La₃Nd₂Ge₃ (P6₃/mcm) | r2SCAN (remark: 4f moments left out) | total magnetic moment 2.59 μB/formula unit
La₂Al₂Br (P6₃/mmc) | PBEsol | total magnetic moment 0.00 μB/formula unit
BaNi2Ge2 (I4/mmm) | r2SCAN | total magnetic moment 0.00 μB/formula unit
Mg₂TeSe (I4̄2d) | r2SCAN+rVV10 | total magnetic moment 0.00 μB/formula unit
MnTeF (P3m1) | LDA (VWN) (remark: not the ground state) | total magnetic moment 4.29 μB/formula unit
SnSe₂ (tin diselenide) (P2/m) | r2SCAN+rVV10 | total magnetic moment 0.00 μB/formula unit
CoIrGe₂ (P2₁/m) | r2SCAN | total magnetic moment 0.00 μB/formula unit
Ti3MnO8 (Cm) | r2SCAN0 (remark: another spin order may be lower) | total magnetic moment 3.0 μB/formula unit
cotunnite-type SrH2 (Pnma) | r2SCAN | total magnetic moment 0.00 μB/formula unit
Ra₂NiN₂ (I4/mmm) | r2SCAN | total magnetic moment 0.00 μB/formula unit
BiNi₂ScO₆ (R3) | r2SCAN+U | total magnetic moment 0.00 μB/formula unit
KCo₂N₂ (I4/mcm) | r2SCAN+rVV10 | total magnetic moment 0.00 μB/formula unit
Cr5Au3 (P4/mmm) | r2SCAN (remark: doubtful: it relaxed to a cell whose proportions differ from the given one's by over 8%; another spin order may be lower) | total magnetic moment 4.47 μB/formula unit
NaSr4SiS4 (C2) | r2SCANh | total magnetic moment 0.00 μB/formula unit
Ti₂VNi₉ (P4/mmm) | r2SCAN | total magnetic moment 1.26 μB/formula unit
Li3Ni2H7 (I4/mmm) | r2SCAN | total magnetic moment 0.00 μB/formula unit
InGaTeO₆ (P312) | HSE06 | total magnetic moment 0.00 μB/formula unit
stannite Cu₂HgSnSe₄ | r2SCAN | total magnetic moment 0.00 μB/formula unit
ZrAs2O5 (P2/c) | r2SCAN+rVV10 | total magnetic moment 0.00 μB/formula unit
Na₂SrP₄O₁₂ (C2) | PBEsol | total magnetic moment 0.00 μB/formula unit
NaGeTaO₅ (C2/c) | HSE06 | total magnetic moment 0.00 μB/formula unit
Mg₂P₂Se₆ (R3̄) | HSE06+D3 | total magnetic moment 0.00 μB/formula unit
MgMnSe₂ (P4/mmm) | r2SCAN | total magnetic moment 0.00 μB/formula unit
Rb₂K₄S₃ (Amm2) | r2SCAN+rVV10 | total magnetic moment 0.00 μB/formula unit